DFT results

According to r2SCAN shifted to the HSE06 gap + spin-orbit coupling, RbPb2P5O15 (Pc, #7) has a direct absorption edge (α = 1 μm⁻¹) of 5.46 eV, a calculated absorption onset relative to the band gap of 0.16 eV, a direct absorption edge (α = 10 μm⁻¹) of 5.66 eV, an α_direct at λ = 589 nm of 0.00 per μm and an ideal solar conversion efficiency of a 0.5 micron thick PV cell without phonon-assisted absorption of 0.0 %.

At the PBEsol level, WGaCl6 (F-43m) shows a lowest zone-center optical phonon frequency (negative if imaginary) of -57.48 cm⁻¹.

At the PBEsol level, Zr2S (Pnnm) shows a vF,rms of 0.20 ×10⁶ m/s, an ω_log of 19 meV, an Allen–Dynes root-mean-square phonon frequency ω2 of 22 meV, a product λ⟨ω²⟩ of electron-phonon coupling strength and mean-square phonon energy of 200 meV², a median phonon energy weighted by α²F(ω)/ω of 19 meV and a ħω_max of 43 meV.

At the HSE06 level, MnZnF4 (Pnc2, #30) (remark: not the ground state) shows an a of 5.283 Å, a b-axis length of 4.845 Å, a lattice parameter c of 5.777 Å, a crystal density of 4.409 g cm⁻³ and an average nearest-neighbor distance ⟨dNN⟩ of 2.031 Å.

At the r²SCAN level, Sc2GeTe (P3m1, #156) (P3m1 ordering, 25% unlike pairs) shows a crystal density of 5.056 g cm⁻³ and an average nearest-neighbor distance ⟨dNN⟩ of 2.808 Å.

According to r2SCAN shifted to the HSE06 gap, YHO (R-3m) has a refractive index for 589 nm light polarised normal to the c axis of 2.09 and a refractive index at 589 nm for light polarized along c of 2.03.

At the r²SCAN level, MgHf3Zr2N6 (C2/m, #12) shows a real permittivity ε′ at 633 nm of -11 and an imaginary part of the relative permittivity at 633 nm of 6.8.

At the r2SCAN+rVV10 level, amorphous Ti51Bi40Nb9 oxide (remark: a learned potential made the glass) shows an optical dielectric constant of 5.54 and an εs of 37.9.

At the r²SCAN level, non-crystalline 71.9TiO2–12.4Nb2O5–15.7HfO2 (mol%) (remark: a learned potential made the glass) shows a low-frequency dielectric constant of 26.397.

At the r2SCAN+rVV10 level, RuWO4N (P-1) shows a crystal density of 7.40 g cm⁻³, a formation energy ΔEcp relative to the most competing phases of 120 meV per atom and a cohesive energy (E_coh) of 5.95 eV atom⁻¹.

According to r2SCAN+rVV10, Pmmn Cu3Al(021) on P63/m Si3N4(10-10) has a d_min (film–substrate) of 1.90 Å and an interfacial dipole energy of -0.58 eV.

According to HSE06, Sr2ZrIrO6 (P21/c, #14) has a calculated band gap of 1.1 eV.

According to HSE06, Tl3NpSb3S8 (R-3m, #166) has a calculated smallest direct gap of 0.76 eV.

At the r²SCAN level, NdYS3 (Pnma, #62) shows a me* of 0.41 mₑ.

At the r²SCAN level, Cd3(BO3)2 (Pnnm) (at 300 K) shows a size of cubic forces relative to harmonic forces in per cent for classical thermal motion of 15, a percent 4-phonon contribution to τ⁻¹ of heat-carrying phonons of 8 and a 100 × κC/(κP + κC) of 10.

At the PET-OMAD-S (machine-learned potential) level, CsNaCdSnS4 (I-4, #82) shows a K0 of 27 GPa.